DFT results

Formula & Symmetry & Functional & Result \\
\hline
CaI5K2Li & Cmc2_1 & r2SCAN+rVV10 & magnitude of the Ca quadrupole coupling constant 1.21 MHz; highest pure quadrupole resonance frequency of calcium 0.252 MHz \\
GaGe4Ni2Y4 & C2/m & r2SCAN meta-GGA & magnitude of the Ga quadrupole coupling constant 25.3 MHz; highest pure quadrupole resonance frequency of gallium 13.1 MHz \\
H5LaMg & Cmcm & r2SCAN meta-GGA & magnitude of the Mg quadrupole coupling constant 4.20 MHz; highest pure quadrupole resonance frequency of magnesium 1.12 MHz \\
AgBa2Pd & P4/mmm & r2SCAN meta-GGA & magnitude of the Pd quadrupole coupling constant 4.95 MHz; highest pure quadrupole resonance frequency of palladium 1.48 MHz; principal EFG component V_zz at the Ag site 1.99 ×10²¹ V/m²; silver electric field gradient (EFG) asymmetry parameter 0.00 \\
VCrB3 & Cmcm & r2SCAN meta-GGA & magnitude of the Cr quadrupole coupling constant 3.19 MHz; highest pure quadrupole resonance frequency of chromium 1.66 MHz \\
Ba2BiGe3Pd4 & P-4m2 & r2SCAN meta-GGA & magnitude of the Bi quadrupole coupling constant 535 MHz; highest pure quadrupole resonance frequency of bismuth 89.2 MHz \\
Ti4VZn & C2/m & r2SCAN meta-GGA & magnitude of the Zn quadrupole coupling constant 8.88 MHz; highest pure quadrupole resonance frequency of zinc 2.42 MHz \\
Au2BaGeS2Se2 & C2 & r2SCAN+rVV10 & magnitude of the S quadrupole coupling constant 20.7 MHz; highest pure quadrupole resonance frequency of sulfur 11.7 MHz \\
FeO6RuSr2 & Fm-3m & r2SCAN+U & magnitude of the O quadrupole coupling constant 5.10 MHz; highest pure quadrupole resonance frequency of oxygen 1.53 MHz \\
Cu2GaGeLi4 & P-4m2 & r2SCAN meta-GGA & magnitude of the Ga quadrupole coupling constant 5.54 MHz; highest pure quadrupole resonance frequency of gallium 2.77 MHz; principal EFG component V_zz at the Ge site 2.31 ×10²¹ V/m²; germanium electric field gradient (EFG) asymmetry parameter 0.00; magnitude of the Ge quadrupole coupling constant 11.0 MHz; highest pure quadrupole resonance frequency of germanium 1.83 MHz \\
HfPd5As & P4/mmm & r2SCAN meta-GGA & magnitude of the As quadrupole coupling constant 51.1 MHz; highest pure quadrupole resonance frequency of arsenic 25.5 MHz \\
Ca2EuIrO6 & R-3 & r2SCAN meta-GGA & magnitude of the O quadrupole coupling constant 4.43 MHz; highest pure quadrupole resonance frequency of oxygen 1.32 MHz \\
GeO6RuTl & P312 & r2SCAN meta-GGA & magnitude of the O quadrupole coupling constant 5.27 MHz; highest pure quadrupole resonance frequency of oxygen 1.57 MHz \\
MgPdRuSc & P4mm & r2SCAN meta-GGA & magnitude of the Mg quadrupole coupling constant 0.918 MHz; highest pure quadrupole resonance frequency of magnesium 0.276 MHz; principal EFG component V_zz at the Ru site 4.75 ×10²¹ V/m²; ruthenium electric field gradient (EFG) asymmetry parameter 0.00; magnitude of the Ru quadrupole coupling constant 52.8 MHz; highest pure quadrupole resonance frequency of ruthenium 15.8 MHz \\
MnCrSe4 & P2/m & r2SCAN+rVV10 & magnitude of the Cr quadrupole coupling constant 0.833 MHz; highest pure quadrupole resonance frequency of chromium 0.443 MHz \\
Ir3Mg4Zn & I4/mmm & r2SCAN meta-GGA & magnitude of the Zn quadrupole coupling constant 8.75 MHz; highest pure quadrupole resonance frequency of zinc 2.62 MHz \\